Simulation summary

| crystal | space group | case | method | remark | result |
|---|---|---|---|---|---|
| CuMgVO4 | Cmcm | Al on Mg's site | r2SCAN with HSE06 band edges | further charges may be stable | E<sub>ZPL</sub> (hole capture, initial charge 0) 1.95 eV; reorganisation energy λ for hole capture by a centre of charge 0 0.41 eV; ⟨ħω⟩ (h⁺ capture, initial q = 0) 79 meV; S (Huang–Rhys, lower bound) for h⁺ capture at q = 0 5.2; classical nonradiative hole-trapping barrier (defect charge 0 before capture) 1.42 eV; emission peak energy for radiative hole capture in charge state 0 1.53 eV |
| LiHfRhSn | F-43m, no. 216 | - | vdW-DF3-opt1 | - | E<sub>form</sub> -0.75 eV/atom |
| Ti5SiSb2 | I4/mcm | - | r²SCAN | - | bulk modulus B 131 GPa |
| Ga<sub>2</sub>STe<sub>2</sub> | C2/m, no. 12 | [001]–[010] shear strain: +3.6% | LDA | - | orientationally averaged effective hole mass (harmonic average) 0.390 m_e |
| Na<sub>2</sub>ScPSe<sub>2</sub>S<sub>2</sub> | P2/m, no. 10 | - | r²SCAN | - | E<sub>form</sub> -1.15 eV/atom |
| LuBi<sub>3</sub>Ta<sub>12</sub>O<sub>36</sub> | Cm, no. 8 | (110)-oriented surface | r²SCAN | - | specific surface energy 1.17 J/m² |
| MgScTi | P3m1, no. 156 | - | HSE12 | - | second-order elastic constant C<sub>13</sub> 12.59 GPa; second-order elastic constant C<sub>33</sub> 164.4 GPa; second-order elastic constant C<sub>44</sub> 37.46 GPa; ν<sub>VRH</sub> 0.221; aggregate compressional wave velocity V<sub>P</sub> 6.376 km s⁻¹; S-wave velocity of the polycrystalline material 3.814 km s⁻¹ |
| In<sub>4</sub>B<sub>3</sub>P<sub>6</sub>Sb | R3m, no. 160 | - | PBEsol | - | second-order elastic constant C<sub>44</sub> 36.80 GPa; ν<sub>VRH</sub> 0.287; empirically estimated Vickers hardness 6.061 GPa; aggregate compressional wave velocity V<sub>P</sub> 5.343 km s⁻¹; S-wave velocity of the polycrystalline material 2.920 km s⁻¹; elastic Debye temperature θ<sub>D</sub> 356.3 K |